Calculated properties

Ru₂NbMg (Fm3̄m, no. 225) was studied in DFT (r2SCAN), where its imaginary dielectric function ε2 (interband only) at 0.5 eV equals 64, its imaginary dielectric function ε2 (interband only) at 0.75 eV equals 23, its imaginary dielectric function ε2 (interband only) at 1 eV equals 18, its imaginary dielectric function ε2 (interband only) at 1.25 eV equals 13, its imaginary dielectric function ε2 (interband only) at 1.5 eV equals 19 and its imaginary dielectric function ε2 (interband only) at 2 eV equals 28.
Nb₂YGe₂ (I4/mmm, no. 139) was studied in DFT (r2SCAN), where its imaginary dielectric function ε2 (interband only) at 0.5 eV equals 20, its imaginary dielectric function ε2 (interband only) at 0.75 eV equals 19, its imaginary dielectric function ε2 (interband only) at 1 eV equals 17, its imaginary dielectric function ε2 (interband only) at 1.25 eV equals 19, its imaginary dielectric function ε2 (interband only) at 1.5 eV equals 22 and its imaginary dielectric function ε2 (interband only) at 2 eV equals 25.
Within DFT (r2SCAN), La2Pd4GaSn3 (P-4m2) is found to have an imaginary dielectric function ε2 (interband only) at 0.5 eV of 72, an imaginary dielectric function ε2 (interband only) at 0.75 eV of 39, an imaginary dielectric function ε2 (interband only) at 1 eV of 23, an imaginary dielectric function ε2 (interband only) at 1.25 eV of 18, an imaginary dielectric function ε2 (interband only) at 1.5 eV of 15 and an imaginary dielectric function ε2 (interband only) at 2 eV of 12.
Within DFT (r2SCAN), PtPdTa₂ (Cmmm, no. 65) is found to have an imaginary dielectric function ε2 (interband only) at 3 eV of 12 and an imaginary dielectric function ε2 (interband only) at 5 eV of 12.
BaMg4Ga (Pmma) was studied in DFT (r2SCAN), where its imaginary dielectric function ε2 (interband only) at 3 eV equals 9.0 and its imaginary dielectric function ε2 (interband only) at 5 eV equals 2.2.
LaScSn (I4/mmm) was studied in DFT (r2SCAN), where its imaginary dielectric function ε2 (interband only) at 0.5 eV equals 20, its imaginary dielectric function ε2 (interband only) at 0.75 eV equals 19, its imaginary dielectric function ε2 (interband only) at 1 eV equals 17, its imaginary dielectric function ε2 (interband only) at 1.25 eV equals 18, its imaginary dielectric function ε2 (interband only) at 1.5 eV equals 22 and its imaginary dielectric function ε2 (interband only) at 2 eV equals 16.
Within DFT (r2SCAN), WCoRu2 (P4/mmm) is found to have an imaginary dielectric function ε2 (interband only) at 0.5 eV of 85, an imaginary dielectric function ε2 (interband only) at 0.75 eV of 58, an imaginary dielectric function ε2 (interband only) at 1 eV of 55, an imaginary dielectric function ε2 (interband only) at 1.25 eV of 62, an imaginary dielectric function ε2 (interband only) at 1.5 eV of 61 and an imaginary dielectric function ε2 (interband only) at 2 eV of 49.
beta-Be₁₇Ti₂ was studied in DFT (r2SCAN), where its imaginary dielectric function ε2 (interband only) at 3 eV equals 13 and its imaginary dielectric function ε2 (interband only) at 5 eV equals 10.
Within DFT (r2SCAN), AuNi₃Y₄ (Pmm2, no. 25) is found to have an imaginary dielectric function ε2 (interband only) at 3 eV of 10 and an imaginary dielectric function ε2 (interband only) at 5 eV of 4.6.
Within DFT (r2SCAN), Au₁₅Ag₂Ba₂ (R3̄m, no. 166) is found to have an imaginary dielectric function ε2 (interband only) at 3 eV of 7.6 and an imaginary dielectric function ε2 (interband only) at 5 eV of 5.1.
Zn2Ga4Al5 (P-1) was studied in DFT (r2SCAN), where its imaginary dielectric function ε2 (interband only) at 3 eV equals 7.7 and its imaginary dielectric function ε2 (interband only) at 5 eV equals 1.5.
Pt₆RhMg (P4/mmm, no. 123) was studied in DFT (r2SCAN), where its imaginary dielectric function ε2 (interband only) at 3 eV equals 12 and its imaginary dielectric function ε2 (interband only) at 5 eV equals 5.0.